Simulation summary

- CePmCl$_{5}$ (P2$_{1}$/m): r2SCAN+U electron mass (along b) 6.7 m_e
- Rb$_{2}$Ni$_{3}$F$_{8}$ (C2/m): r2SCAN+U Curie Weiss temperature 3.9 K
- hexagonal strontium nickelate: r2SCAN (remark: doubtful) hole mass (harmonic mean over directions) 3.721 m_e
- In7GaP8 (F-43m): r2SCAN+rVV10 density 4.70 g/cm³, energy above competing phases 14 meV/atom, cohesive energy 3.48 eV/atom